r2SCAN+U run on MoZnLa2O6 in #2 finished: largest sphere-integrated spin magnetic moment = 1.07 μ_B
r2SCAN+rVV10 run on CrN2Se2 in #12 finished: largest sphere-integrated spin magnetic moment = 2.49 μ_B
DFT (r2SCAN) run on Ru2PtBa6O12Cl2 in #164 finished: largest sphere-integrated spin magnetic moment = 1.42 μ_B
DFT (r2SCAN) run on Cr2Fe3Al3 in Immm finished: largest sphere-integrated spin magnetic moment = 2.24 μ_B